First-principles data

lanthanum gallium silicide (La₂Ga₃Si) (P6̄m2) by r2SCAN => mean Bader charge (La) 1.43 e, mean Bader charge (Ga) -0.65 e, mean Bader charge (Si) -0.90 e
Ti₁₂In₃Bi intermetallic (Pmmm) by r2SCAN => mean Bader charge (Ti) 0.56 e, mean Bader charge (In) -1.68 e, mean Bader charge (Bi) -1.66 e
silver palladium fluoride (Ag₃PdF₈) (R3̄m) by r2SCAN => mean Bader charge (Ag) 1.05 e, mean Bader charge (Pd) 1.81 e, mean Bader charge (F) -0.62 e
orthorhombic-I ZrO2 (Pbca) by r2SCAN => mean Bader charge (Zr) 2.69 e, mean Bader charge (O) -1.34 e
CoNiPd₂ intermetallic (P1̄) by r2SCAN => mean Bader charge (Co) 0.43 e, mean Bader charge (Ni) 0.16 e, mean Bader charge (Pd) -0.30 e
Pd₅Pt₆Zn intermetallic (Immm) by r2SCAN => mean Bader charge (Pd) 0.10 e, mean Bader charge (Pt) -0.21 e, mean Bader charge (Zn) 0.75 e
gallium bismuth arsenide (Ga₄BiAs₃) (P4̄3m) by r²SCAN+rVV10 => mean Bader charge (Ga) 0.64 e, mean Bader charge (Bi) -0.35 e, mean Bader charge (As) -0.73 e
lanthanum manganese carbide (LaMnC₂) (Cc) by r2SCAN => mean Bader charge (La) 1.61 e, mean Bader charge (Mn) 0.61 e, mean Bader charge (C) -1.11 e
Ta₂V₃Ru intermetallic (R3̄m) by r2SCAN => mean Bader charge (Ta) 0.57 e, mean Bader charge (V) 0.29 e, mean Bader charge (Ru) -2.02 e
RhNb5Te12 (C2/m) by r²SCAN+rVV10 => mean Bader charge (Rh) -0.18 e, mean Bader charge (Nb) 1.22 e, mean Bader charge (Te) -0.49 e
Sc3Mg12Zr (P4/mmm) by r2SCAN => mean Bader charge (Sc) 0.91 e, mean Bader charge (Mg) 0.11 e, mean Bader charge (Zr) -4.09 e
Ca2MgIn2 (P4/mbm) by r2SCAN => mean Bader charge (Ca) 1.34 e, mean Bader charge (Mg) 1.05 e, mean Bader charge (In) -1.86 e
La2Au4InAl3 (P-4m2) by r2SCAN => mean Bader charge (La) 1.63 e, mean Bader charge (Au) -2.01 e, mean Bader charge (In) 0.29 e, mean Bader charge (Al) 1.50 e
IrAsP (P2₁) by r2SCAN => mean Bader charge (Ir) -0.18 e, mean Bader charge (As) 0.17 e, mean Bader charge (P) 0.02 e
BaTiSi2O7 (C2) by r2SCAN => mean Bader charge (Ba) 1.62 e, mean Bader charge (Ti) 2.41 e, mean Bader charge (Si) 3.31 e, mean Bader charge (O) -1.52 e
C12H18IN (P21) by r²SCAN+rVV10 => mean Bader charge (C) 0.06 e, mean Bader charge (H) 0.06 e, mean Bader charge (N) -1.00 e, mean Bader charge (I) -0.73 e